Task: estimate the DFT (r2SCAN) result for Ir at infinite dilution in zeta-Fe2N-type W2C (remark: it replaces W; with a chemical potential of 0.0 eV for the replaced atom).
Answer: heat of solution from its element 1.28 eV